Simulation summary

| formula | symmetry | method | remark | result |
|---|---|---|---|---|
| G-phase Pd16Hf6Si7 | - | r2SCAN | - | magnetic moment 0.00 μB per formula unit |
| Cr2NiGeO6 | R3, No. 146 | r2SCAN+U | - | net moment 4.0 μB/formula unit |
| Mn3Se2S | Cc, No. 9 | r2SCAN+rVV10 | - | total magnetic moment 0.00 μB/formula unit |
| NiPb2F6 | P-3m1, No. 164 | PBEsol+U | other calculations of this phase find no net moment | net magnetic moment 2.00 μB/formula unit |